DFT results

VSb(PO4)2 [P21/m], at 300 K by r²SCAN+U => 50% thermal conductivity accumulation frequency 55 cm⁻¹, 90% thermal conductivity accumulation frequency 211 cm⁻¹
Gd3AlCrS7 [P1], at 300 K by r2SCAN => 50% thermal conductivity accumulation frequency 35 cm⁻¹, 90% thermal conductivity accumulation frequency 75 cm⁻¹
YSiBO<sub>5</sub> [#144], temp. 600 K by r2SCAN => 50% thermal conductivity accumulation frequency 86 cm⁻¹, 90% thermal conductivity accumulation frequency 579 cm⁻¹
schafarzikite-type MnSb<sub>2</sub>O<sub>4</sub>, temp. 300 K by r²SCAN+U => 50% thermal conductivity accumulation frequency 39 cm⁻¹, 90% thermal conductivity accumulation frequency 207 cm⁻¹